Calculated properties

Ni(NH2SO3)2·4H2O (P-1) by r2SCAN+U+rVV10 => absolute value of the nuclear quadrupole coupling constant of nickel 6.98 MHz, maximum nickel nuclear quadrupole resonance (NQR) frequency 3.95 MHz, zz component of the S electric-field-gradient tensor in its principal axis system 3.04 ×10²¹ V/m², asymmetry parameter η of the S EFG tensor 0.12, absolute value of the nuclear quadrupole coupling constant of sulfur 5.10 MHz, maximum sulfur nuclear quadrupole resonance (NQR) frequency 2.56 MHz
LaLuK2F8 (lanthanum lutetium potassium fluoride) (P4/mmm), (1,1) superlattice by HSE03 => median optical transition energy E_med 14.79 eV
YCo2Sb2 (yttrium cobalt antimonide) (P4/nmm) by r2SCAN => Y 4d PDOS at EF (states/eV/Y atom) 0.57, Co 3d PDOS at EF (states/eV/Co atom) 0.67, Sb 5s PDOS at EF (states/eV/Sb atom) 0.023, Sb 5p PDOS at EF (states/eV/Sb atom) 0.22
BaLa2H8 (barium lanthanum hydride) (Immm) by r2SCAN with spin–orbit coupling => hole-band spin splitting 0.00 meV, valence-band spin-splitting coefficient α 0.00 eV Å, spin splitting of the conduction band 0.00 meV, conduction-band spin-splitting coefficient α 0.00 eV Å
V2O3F (Imma) by r2SCAN+U => mean-field ordering temperature 269 K, Weiss temperature θW 114 K; vs experiment: V2O3F (rutile, P42/mnm): Curie-Weiss temperature -70 K
NH4AsO2 (P21/c) by r2SCAN => electronic band gap at the r2SCAN level without SOC 4.08 eV
BaSb2B2O7 (R32), substitutional aluminum impurity at the boron site (Al_B), site fraction 1/6 by r2SCAN => calculated widest gap in the density of states around EF 3.113 eV, calculated energy of the lowest unoccupied state relative to the highest occupied state 3.113 eV
M'-LuTaO4 (P2/c), -1.2% biaxial strain in the (100) plane by HSE06+BSE (remark: doubtful) => EB of the lowest-lying direct exciton 1.030 eV, lowest bright exciton energy 5.168 eV, n_BSE(589 nm) 2.207
Hf2Zr2SSe7 (P3m1), biaxial ε∥ = +1.5%, (0001) plane by rev-vdW-DF2 => atomic volume 25.2 Å³/atom
TeSe3O9 (Cc), electrons by HSE06 with spin–orbit coupling => Seebeck coefficient S at room temperature and doping concentration 1e+18 cm⁻³ -618 μV/K, Seebeck coefficient S at room temperature and doping concentration 1e+19 cm⁻³ -420 μV/K, Seebeck coefficient S at room temperature and doping concentration 1e+20 cm⁻³ -226 μV/K, Seebeck coefficient S at room temperature and doping concentration 1e+21 cm⁻³ -63 μV/K
Engel's salt (KMgH9C2O10) by r2SCAN => electronic band gap at the r2SCAN level without SOC 5.79 eV
CdMn2TiO6 (cadmium manganese titanium oxide) (R3) by r2SCAN+U => E_above_hull 28 meV per atom, density ρ 5.52 g/cm³
CaIr2B2 (calcium iridium boride) (Fddd) by HSE06 with spin–orbit coupling => electrical conductivity per relaxation time σ/τ of the undoped material at room temperature 110 ×10¹⁸ per Ω m s, electrical conductivity per relaxation time σ/τ of the undoped material at 600 K 110 ×10¹⁸ per Ω m s, electrical conductivity per relaxation time σ/τ of the undoped material at 900 K 110 ×10¹⁸ per Ω m s
HfTiO4 (P21212), at 600 K by r2SCAN => third- to second-order force ratio F3/F2 in percent at classical thermal displacements 20, percent of heat-carrying phonon scattering due to four-phonon processes 14, 100 × κC/(κP + κC) 31
Mo2SiB2(001) (I-4m2) by RPBE => O adsorption energy (RPBE) -0.35 eV
ordered Mg0.2Cd0.8S (R3m), substitutional lithium impurity at the magnesium site (Li_Mg) by r2SCAN+rVV10 with HSE06 band edges => number of singly occupied orbitals in the +1 charge state 0.00, number of singly occupied orbitals in the 0 charge state 1, number of singly occupied orbitals in the -1 charge state 0.00
intermetallic Zr3Co2In3 (P-62m) by r2SCAN => formation energy from the elements -0.37 eV/atom
BaHfCuAs3 (Cmcm) by r2SCAN => average Bader volume per Ba atom 28.2 Å3, average Bader volume per Hf atom 14.3 Å3, average Bader volume per Cu atom 13.6 Å3, average Bader volume per As atom 29.4 Å3
Dy4UC4 (C2/m) by r2SCAN => crystal elongation from the Wulff construction 1.06, particle flatness (Wulff model) 1.155
Lu3CuO6 (lutetium copper oxide) (P-1) by r2SCAN => largest ωLO among the polar modes 663 cm⁻¹
intermetallic Zr3CoBi(100) (P21/m), slab thickness = 13.5 Å by r2SCAN => mean nearest-neighbor separation 2.636 Å, film thickness t from the outermost nuclear positions 11.60 Å, minimum atomic pair distance r_min 2.380 Å
Y2PdSi2 (C2/m) by r2SCAN => formation energy from the elements -0.99 eV/atom
ordered Ba0.5Sr0.5S (R-3m), electrons by r2SCAN with spin–orbit coupling => Seebeck coefficient S at T = 600 K and doping concentration 1e+18 cm⁻³ -592 μV/K, Seebeck coefficient S at T = 600 K and doping concentration 1e+19 cm⁻³ -394 μV/K, Seebeck coefficient S at T = 600 K and doping concentration 1e+20 cm⁻³ -204 μV/K, Seebeck coefficient S at T = 600 K and doping concentration 1e+21 cm⁻³ -64 μV/K
Ca5Ge3O11 (P-1), Li on Ca's site, site 2i at 0.07 0.45 0.75 by HSE06 => transition level (+/-) above Ev 1.01 eV, transition level (+/-) below Ec 4.18 eV